1. tetragonal LiFe<sub>3</sub>Ir<sub>4</sub> [P4/mmm]: DFT (r2SCAN) unit cell volume 103.8 Å³, number of formula units Z 1
2. monoclinic ZrTi<sub>2</sub>NiPd<sub>3</sub>As<sub>4</sub> [Pm]: DFT (r2SCAN) unit cell volume (11 atoms) 183.6 Å³